| crystal | space group | functional | result |
|---|---|---|---|
| C18H28N2O9 | C2 | r²SCAN+rVV10 | EFG tensor eigenvalue V$_{zz}$ for N 2.37 ×10²¹ V/m²; asymmetry parameter η of the N EFG tensor 0.21; abs(C$_{Q}$) for N 1.17 MHz; position of the highest-frequency peak in the nitrogen NQR spectrum 0.939 MHz |
| Zr$_{2}$Pt$_{2}$Ag | P4/mbm | r²SCAN | EFG tensor eigenvalue V$_{zz}$ for Zr 6.90 ×10²¹ V/m²; asymmetry parameter η of the Zr EFG tensor 0.76; abs(C$_{Q}$) for Zr 29.4 MHz; position of the highest-frequency peak in the zirconium NQR spectrum 8.09 MHz; EFG tensor eigenvalue V$_{zz}$ for Ag 13.1 ×10²¹ V/m²; asymmetry parameter η of the Ag EFG tensor 0.00 |
| MgTi$_{2}$Ir$_{2}$ | P4/mbm | r²SCAN | EFG tensor eigenvalue V$_{zz}$ for Mg 3.09 ×10²¹ V/m²; asymmetry parameter η of the Mg EFG tensor 0.00; abs(C$_{Q}$) for Mg 14.9 MHz; position of the highest-frequency peak in the magnesium NQR spectrum 4.46 MHz; EFG tensor eigenvalue V$_{zz}$ for Ti 4.37 ×10²¹ V/m²; asymmetry parameter η of the Ti EFG tensor 0.38 |
| LaMg$_{6}$Zn$_{2}$ | P4/mmm | r²SCAN | EFG tensor eigenvalue V$_{zz}$ for La 8.05 ×10²¹ V/m²; asymmetry parameter η of the La EFG tensor 0.00; abs(C$_{Q}$) for La 40.1 MHz; position of the highest-frequency peak in the lanthanum NQR spectrum 8.59 MHz; EFG tensor eigenvalue V$_{zz}$ for Zn 1.44 ×10²¹ V/m²; asymmetry parameter η of the Zn EFG tensor 0.00 |